* rhombohedral HgCdTe₂ (R3m, #160), temperature: 300, bands: hse06, doping: 20: Boltzmann transport with scattering in proportion to the density of states (r2SCAN's bands fitted to HSE06's, with spin-orbit coupling) thermoelectric power for 10²⁰ holes/cm³ at 300 K in the DOS scattering model 59 uV/K